Simulation summary

When V2Li3SbO6 (#12) is calculated with DFT-PBE (remark: another spin order may be lower), the magnetic moment is 4.00 μB/formula unit.

When tungsten(IV) sulfide (#187) is calculated with HSE06+D3, the magnetic moment is 0.00 μB/formula unit.

When V3SnO8 (#1) is calculated with r2SCAN+U, the magnetic moment is 3.0 μB/formula unit.

When MoAu2O4 (#13) is calculated with DFT-r2SCAN, the magnetic moment is 0.00 μB/formula unit.